{"formula": "monoclinic LaYTiO5", "sg": "P21/c, monoclinic", "xc": "r²SCAN", "unit cell volume (Z = 4) [Å³]": 400.6}
{"formula": "GeGa2Te4", "sg": "I-4m2", "xc": "PBEsol", "unit cell volume [Å³]": 370.9, "number of formula units Z": 2, "volume per atom [Å³]": 26.49}
{"formula": "tetragonal KMg2Bi2", "sg": "I4/mmm, tetragonal", "xc": "r2SCAN+rVV10", "unit cell volume (10 atoms) [Å³]": 317.3, "volume per atom [Å³]": 31.73}
{"formula": "hexagonal CsCaAuHg3", "sg": "P6/mmm, hexagonal", "xc": "r²SCAN", "unit cell volume [Å³]": 377.9, "number of atoms in the cell": 12}
{"formula": "cubic Tl3TaSe4", "sg": "I-43m, cubic", "xc": "r2SCAN+rVV10", "unit cell volume [Å³]": 489.8, "number of atoms in the cell": 16, "volume per atom [Å³]": 30.61}
{"formula": "rhombohedral Mn2SSe2", "sg": "R-3m, rhombohedral", "xc": "r2SCAN+rVV10", "unit cell volume (hexagonal axes, Z = 3) [Å³]": 295.4}
{"formula": "rhombohedral C6F15P", "sg": "R-3, rhombohedral", "xc": "rVV10", "unit cell volume (hexagonal axes) [Å³]": 1634, "number of formula units Z": 6, "volume per atom [Å³]": 12.38}
{"formula": "orthorhombic Pt5Al", "sg": "Cmmm, orthorhombic", "xc": "PBEsol", "unit cell volume [Å³]": 176.7, "number of formula units Z": 2}
{"formula": "monoclinic Pb4HgSe5", "sg": "C2/m, monoclinic", "xc": "PBEsol", "unit cell volume [Å³]": 546.1, "number of formula units Z": 2}
{"formula": "rhombohedral NaPbF3", "sg": "R3c, rhombohedral", "xc": "r²SCAN", "unit cell volume (hexagonal axes, Z = 6) [Å³]": 474.0}
{"formula": "tetragonal VCuPd2", "sg": "P4/mmm, tetragonal", "xc": "r2SCAN+SOC", "unit cell volume (Z = 1) [Å³]": 54.29, "volume per atom [Å³]": 13.57}
{"formula": "Ho4Mn3RuSi4", "sg": "P-4m2", "xc": "r²SCAN", "unit cell volume (12 atoms) [Å³]": 224.6, "volume per atom [Å³]": 18.72}